DFT results

| formula | symmetry | theory | remark | conventional cell volume (hexagonal axes, Z = 3) [Å³] |
|---|---|---|---|---|
| Co2Cu4Al | R3m | DFT-r2SCAN | doubtful | 245.4 |